Computed values

At the r2SCAN+U level, CoCsF<sub>4</sub> (space group P-62m, no. 189) shows a volume of the unit cell of 307.4 Å³, a number of atoms in the cell of 18 and a volume per atom of 17.08 Å³.

According to r2SCAN+rVV10, BeF<sub>3</sub>Na (space group P2<sub>1</sub>, no. 4) has a unit cell volume of 114.7 Å³, a number of atoms in the cell of 10 and a volume per atom of 11.47 Å³.

At the PET-OMat-S (machine-learned potential) level, CaNi2O3 (space group Immm) shows a volume of the conventional unit cell (12 atoms) of 130.4 Å³.

According to HSE06, Al<sub>2</sub>Cu<sub>2</sub>Hf<sub>2</sub>NiRh (space group P-4m2, no. 115) has a conventional cell volume (Z = 1) of 118.4 Å³.

According to PBEsol, GeSiTe<sub>2</sub>TiZr (space group Pmm2, no. 25) has a unit cell volume of 119.2 Å³, a number of formula units Z of 1 and a volume per atom of 19.87 Å³.

At the rSCAN level, ordered AlP<sub>0.25</sub>As<sub>0.75</sub> (space group Amm2, no. 38) shows a unit cell volume (16 atoms) of 355.4 Å³.

At the MACE-MPA-0 (machine-learned potential) level, Ga<sub>5</sub>In<sub>2</sub>N<sub>7</sub> (space group R3m, no. 160) shows a conventional cell volume (hexagonal axes, Z = 3) of 540.8 Å³.

At the PET-OMat-S (machine-learned potential) level, I<sub>3</sub>K<sub>2</sub>Na (space group P-3m1, no. 164) shows a unit cell volume (Z = 1) of 253.7 Å³ and a volume per atom of 42.28 Å³.

According to PBEsol, MgZr (space group P4/nmm, no. 129) has a volume of the conventional unit cell (Z = 2) of 89.20 Å³.

At the PBE level, MoN<sub>3</sub>W<sub>2</sub> (space group P-6m2, no. 187) shows a cell volume of 62.27 Å³, a number of formula units Z of 1 and a volume per atom of 10.38 Å³.

At the PET-OMat-S+D3(BJ) (machine-learned potential) level, AsGa<sub>3</sub>PSb (space group Imm2, no. 44) shows a volume of the unit cell of 286.0 Å³ and a number of formula units Z of 2.

According to r²SCAN, CaPoO3 (space group P63) has a cell volume V of 190.1 Å³ and a number of atoms in the cell of 10.